First-principles data

With r2SCAN with spin–orbit coupling, we obtain for positive charge carriers (holes) in lithium triniobate (C2/c) a 300 K Seebeck coefficient when doped to 1e+18 carriers per cubic centimeter of 669 μV/K, a 300 K Seebeck coefficient when doped to 1e+19 carriers per cubic centimeter of 471 μV/K, a 300 K Seebeck coefficient when doped to 1e+20 carriers per cubic centimeter of 281 μV/K and a 300 K Seebeck coefficient when doped to 1e+21 carriers per cubic centimeter of 132 μV/K. With HSE06 with spin–orbit coupling, we obtain for electron carriers in BaSrCaMgSi₂O₈ (P3m1) a 300 K Seebeck coefficient when doped to 1e+18 carriers per cubic centimeter of -384 μV/K, a 300 K Seebeck coefficient when doped to 1e+19 carriers per cubic centimeter of -194 μV/K and a 300 K Seebeck coefficient when doped to 1e+20 carriers per cubic centimeter of -60 μV/K. With r2SCAN with spin–orbit coupling, we obtain for positive charge carriers (holes) in Au₂SnF₈ (P-1) (remark: The undoped crystal's own electrons and holes change the coefficient by 10 μV/K or more up to 10¹⁸ per cm³ at 900 K, and the second set's often at heavier doping and lower temperature too. Those values hang on the gap, and on giving electrons and holes the same relaxation time. r2SCAN usually makes a gap too narrow. HSE06 gives these bands a gap of 3.03 eV; The holes are so heavy that they may hop rather than move in bands, which the calculation assumes) a 300 K Seebeck coefficient when doped to 1e+18 carriers per cubic centimeter of 831 μV/K, a 300 K Seebeck coefficient when doped to 1e+19 carriers per cubic centimeter of 632 μV/K, a 300 K Seebeck coefficient when doped to 1e+20 carriers per cubic centimeter of 434 μV/K and a 300 K Seebeck coefficient when doped to 1e+21 carriers per cubic centimeter of 234 μV/K. Calculations on holes in CuP3O8 (C2/m) with r2SCAN with spin–orbit coupling (remark: The holes are so heavy that they may hop rather than move in bands, which the calculation assumes) yield a 300 K Seebeck coefficient when doped to 1e+18 carriers per cubic centimeter of 806 μV/K, a 300 K Seebeck coefficient when doped to 1e+19 carriers per cubic centimeter of 607 μV/K, a 300 K Seebeck coefficient when doped to 1e+20 carriers per cubic centimeter of 408 μV/K and a 300 K Seebeck coefficient when doped to 1e+21 carriers per cubic centimeter of 206 μV/K. With HSE06 with spin–orbit coupling, we obtain for electron carriers in chalcopyrite BeSiAs₂ (I-42d) a 300 K Seebeck coefficient when doped to 1e+18 carriers per cubic centimeter of -492 μV/K, a 300 K Seebeck coefficient when doped to 1e+19 carriers per cubic centimeter of -297 μV/K, a 300 K Seebeck coefficient when doped to 1e+20 carriers per cubic centimeter of -123 μV/K and a 300 K Seebeck coefficient when doped to 1e+21 carriers per cubic centimeter of -38 μV/K.